{"formula": "orthorhombic C2 Si2 Y3", "sg": "Cmmm", "xc": "r²SCAN+rVV10", "flat-surface absorptance averaged over the solar spectrum [%]": 54, "negative of the ratio of the real to the imaginary part of the permittivity at 633 nm": 0.00, "R at 633 nm [%]": 43, "daylight transmittance at a film thickness of 10 nm [%]": 35, "ΔR between polarizations at 633 nm [points]": 4, "avg. imaginary dielectric constant from band-to-band transitions (800–2500 nm)": 19.5}
{"formula": "Y2Ir2In", "sg": "Immm", "xc": "r²SCAN", "flat-surface absorptance averaged over the solar spectrum [%]": 47, "negative of the ratio of the real to the imaginary part of the permittivity at 300 nm": 0.19, "R at 300 nm [%]": 48, "daylight transmittance at a film thickness of 10 nm [%]": 33, "ΔR between polarizations at 300 nm [points]": 11, "ratio of the second-largest to the largest principal plasma energy": 0.77}
{"formula": "hexagonal Hg4 Nb3 S6", "sg": "P-62m", "xc": "r²SCAN+rVV10", "flat-surface absorptance averaged over the solar spectrum [%]": 52, "negative of the ratio of the real to the imaginary part of the permittivity at 633 nm": 0.00, "R at 633 nm [%]": 39, "daylight transmittance at a film thickness of 10 nm [%]": 53, "ΔR between polarizations at 633 nm [points]": 27, "ratio of the second-largest to the largest principal plasma energy": 1}
{"formula": "tetragonal C1 Mo2 Ta1", "sg": "I4/mmm", "case": "wavelength: 633, thickness: 10", "xc": "r²SCAN", "flat-surface absorptance averaged over the solar spectrum [%]": 43, "daylight transmission through a film of thickness 10 nm [%]": 22, "width of the hyperbolic energy window [eV]": 0.00}
{"formula": "NiAuAl4", "sg": "I41/amd", "xc": "r²SCAN", "flat-surface absorptance averaged over the solar spectrum [%]": 27, "negative of the ratio of the real to the imaginary part of the permittivity at 633 nm": 1.95, "R at 633 nm [%]": 75, "daylight transmittance at a film thickness of 10 nm [%]": 59}